formula, space group, case, method, remark, result
Rh-Ir-Zn compound Rh5Ir2Zn, I4/mmm, -, r²SCAN, -, (ρλ)_max (worst transport axis) 9.05 ×10⁻¹⁶ Ω m²
ZrNF, P21/c, -, r²SCAN, -, formation enthalpy -2.8 eV/atom
Mn-Pd-Pt-Au compound Mn2Pd2PtAu2, C2/m, -, r²SCAN, -, abs(m_spin) on Mn (SOC) 4.14 μB
titanium selenide (TiSe3), P2_1/m, electrons, r2SCAN+SOC, "The undoped crystal's own electrons and holes change the coefficient by 10 μV/K or more up to 10¹⁹ per cm³ at 300 K, up to 10²⁰ at 600 K and up to 10²⁰ at 900 K, and the second set's often at heavier doping and lower temperature too. Those values hang on the gap, and on giving electrons and holes the same relaxation time. r2SCAN usually makes a gap too narrow. HSE06 gives these bands a gap of 0.46 eV", maximum PF/τ at 300 K 33 ×10¹⁰ W/(m K² s); maximum PF/τ at 600 K 82 ×10¹⁰ W/(m K² s); maximum PF/τ at 900 K 130 ×10¹⁰ W/(m K² s)